Calculated properties

Li3Sn2Te6U (C2/m) by r²SCAN+rVV10 -> average volume of lithium atoms by Bader partitioning 4.3 Å3, average volume of uranium atoms by Bader partitioning 22.3 Å3, average volume of tin atoms by Bader partitioning 24.4 Å3, average volume of tellurium atoms by Bader partitioning 43.7 Å3
LaNi3ZnAl (P2/m) by r²SCAN -> average volume of lanthanum atoms by Bader partitioning 20.5 Å3, average volume of nickel atoms by Bader partitioning 15.8 Å3, average volume of zinc atoms by Bader partitioning 15.7 Å3, average volume of aluminum atoms by Bader partitioning 9.4 Å3
S2Sc4Sn (Cmcm) by r²SCAN -> average volume of scandium atoms by Bader partitioning 13.4 Å3, average volume of tin atoms by Bader partitioning 39.4 Å3, average volume of sulfur atoms by Bader partitioning 25.3 Å3
C12H12Cl2N4O4Pd (Cc) by r²SCAN+rVV10 -> average volume of palladium atoms by Bader partitioning 22.0 Å3, average volume of carbon atoms by Bader partitioning 10.3 Å3, average volume of oxygen atoms by Bader partitioning 16.1 Å3, average volume of nitrogen atoms by Bader partitioning 9.5 Å3, average volume of hydrogen atoms by Bader partitioning 5.0 Å3, average volume of chlorine atoms by Bader partitioning 32.0 Å3
Y3AgAl3Ge2 (P-62m) by r²SCAN -> average volume of yttrium atoms by Bader partitioning 16.2 Å3, average volume of silver atoms by Bader partitioning 27.3 Å3, average volume of aluminum atoms by Bader partitioning 15.7 Å3, average volume of germanium atoms by Bader partitioning 30.2 Å3
C10H8N2O2 (C2/c) by r²SCAN+rVV10 -> average volume of carbon atoms by Bader partitioning 10.1 Å3, average volume of hydrogen atoms by Bader partitioning 5.6 Å3, average volume of oxygen atoms by Bader partitioning 14.9 Å3, average volume of nitrogen atoms by Bader partitioning 9.0 Å3
La4Ni2Zn3 (C2/m) by r²SCAN -> average volume of lanthanum atoms by Bader partitioning 26.8 Å3, average volume of nickel atoms by Bader partitioning 19.0 Å3, average volume of zinc atoms by Bader partitioning 20.9 Å3
GaRhMoO6 (P42nm) by r²SCAN -> average volume of gallium atoms by Bader partitioning 6.8 Å3, average volume of rhodium atoms by Bader partitioning 11.5 Å3, average volume of molybdenum atoms by Bader partitioning 8.6 Å3, average volume of oxygen atoms by Bader partitioning 11.3 Å3
Co6MoNi3Ti2 (R3m) by r²SCAN -> average volume of titanium atoms by Bader partitioning 8.8 Å3, average volume of molybdenum atoms by Bader partitioning 12.9 Å3, average volume of cobalt atoms by Bader partitioning 11.6 Å3, average volume of nickel atoms by Bader partitioning 12.1 Å3
Al2V3W3 (R32) by r²SCAN -> average volume of vanadium atoms by Bader partitioning 11.1 Å3, average volume of tungsten atoms by Bader partitioning 21.7 Å3, average volume of aluminum atoms by Bader partitioning 8.7 Å3
AgCa2F6 (P42/mnm) by r²SCAN -> average volume of silver atoms by Bader partitioning 15.7 Å3, average volume of calcium atoms by Bader partitioning 12.0 Å3, average volume of fluorine atoms by Bader partitioning 16.5 Å3
KSe8Ti5 (C2/m) by r²SCAN -> average volume of potassium atoms by Bader partitioning 21.9 Å3, average volume of titanium atoms by Bader partitioning 10.3 Å3, average volume of selenium atoms by Bader partitioning 29.2 Å3
AgNaO6P2 (C2/c) by r²SCAN -> average volume of sodium atoms by Bader partitioning 8.7 Å3, average volume of silver atoms by Bader partitioning 17.3 Å3, average volume of phosphorus atoms by Bader partitioning 3.0 Å3, average volume of oxygen atoms by Bader partitioning 15.4 Å3
Pd2Tl (Pnma) by r²SCAN -> average volume of palladium atoms by Bader partitioning 17.0 Å3, average volume of thallium atoms by Bader partitioning 18.1 Å3
Al3Ni4Zr (R-3m) by r²SCAN -> average volume of zirconium atoms by Bader partitioning 13.8 Å3, average volume of nickel atoms by Bader partitioning 18.1 Å3, average volume of aluminum atoms by Bader partitioning 6.3 Å3
MoRh5V6 (P2/m) by r²SCAN -> average volume of vanadium atoms by Bader partitioning 9.8 Å3, average volume of molybdenum atoms by Bader partitioning 16.8 Å3, average volume of rhodium atoms by Bader partitioning 17.8 Å3
AsAuBi2 (R3m) by r²SCAN+rVV10 -> average volume of gold atoms by Bader partitioning 26.5 Å3, average volume of bismuth atoms by Bader partitioning 25.9 Å3, average volume of arsenic atoms by Bader partitioning 25.0 Å3
Nb4Ta3W4 (C2/m) by r²SCAN -> average volume of tantalum atoms by Bader partitioning 16.6 Å3, average volume of niobium atoms by Bader partitioning 15.4 Å3, average volume of tungsten atoms by Bader partitioning 19.2 Å3
C16H10Fe4O12S4 (P-1) by r²SCAN+rVV10 -> average volume of iron atoms by Bader partitioning 9.6 Å3, average volume of hydrogen atoms by Bader partitioning 6.6 Å3, average volume of carbon atoms by Bader partitioning 10.0 Å3, average volume of oxygen atoms by Bader partitioning 19.5 Å3, average volume of sulfur atoms by Bader partitioning 22.4 Å3
I6In2KPu (R3) by r²SCAN+U -> average volume of potassium atoms by Bader partitioning 23.4 Å3, average volume of indium atoms by Bader partitioning 34.4 Å3, average volume of plutonium atoms by Bader partitioning 23.3 Å3, average volume of iodine atoms by Bader partitioning 55.5 Å3
CrIr6Mo (P-6m2) by r²SCAN -> average volume of molybdenum atoms by Bader partitioning 11.4 Å3, average volume of chromium atoms by Bader partitioning 8.9 Å3, average volume of iridium atoms by Bader partitioning 15.4 Å3
double perovskite AlCa2NbO6 by r²SCAN -> average volume of calcium atoms by Bader partitioning 11.2 Å3, average volume of aluminum atoms by Bader partitioning 3.2 Å3, average volume of niobium atoms by Bader partitioning 8.6 Å3, average volume of oxygen atoms by Bader partitioning 12.7 Å3
ZrTi3Zn (P-1) by r²SCAN -> average volume of zirconium atoms by Bader partitioning 19.6 Å3, average volume of titanium atoms by Bader partitioning 16.4 Å3, average volume of zinc atoms by Bader partitioning 20.2 Å3
B2TiV (Amm2) by r²SCAN -> average volume of titanium atoms by Bader partitioning 8.8 Å3, average volume of vanadium atoms by Bader partitioning 10.0 Å3, average volume of boron atoms by Bader partitioning 10.0 Å3
Li4P4Ra3 (Immm) by r²SCAN -> average volume of lithium atoms by Bader partitioning 4.1 Å3, average volume of radium atoms by Bader partitioning 31.1 Å3, average volume of phosphorus atoms by Bader partitioning 39.7 Å3
Li3MoO4 (Pmmn) by r²SCAN+U -> average volume of lithium atoms by Bader partitioning 2.9 Å3, average volume of molybdenum atoms by Bader partitioning 10.8 Å3, average volume of oxygen atoms by Bader partitioning 15.6 Å3
AgPt12Sn3 (P4/mmm) by r²SCAN -> average volume of platinum atoms by Bader partitioning 17.0 Å3, average volume of silver atoms by Bader partitioning 13.6 Å3, average volume of tin atoms by Bader partitioning 13.4 Å3
Br8HgK6 (R-3) by r²SCAN+rVV10 -> average volume of potassium atoms by Bader partitioning 21.5 Å3, average volume of mercury atoms by Bader partitioning 21.2 Å3, average volume of bromine atoms by Bader partitioning 41.0 Å3
V5Ge3 (I4/mcm) by r²SCAN -> average volume of vanadium atoms by Bader partitioning 11.3 Å3, average volume of germanium atoms by Bader partitioning 18.2 Å3
Mn4Ge2CN (P-3m1) by r²SCAN -> average volume of manganese atoms by Bader partitioning 9.7 Å3, average volume of germanium atoms by Bader partitioning 18.3 Å3, average volume of carbon atoms by Bader partitioning 10.4 Å3, average volume of nitrogen atoms by Bader partitioning 10.7 Å3
Mn3Pd12Si (P4/mmm) by r²SCAN -> average volume of manganese atoms by Bader partitioning 10.9 Å3, average volume of palladium atoms by Bader partitioning 15.8 Å3, average volume of silicon atoms by Bader partitioning 12.1 Å3
BaSr5Bi4 (C2/m) by r²SCAN+rVV10 -> average volume of barium atoms by Bader partitioning 31.9 Å3, average volume of strontium atoms by Bader partitioning 24.2 Å3, average volume of bismuth atoms by Bader partitioning 65.0 Å3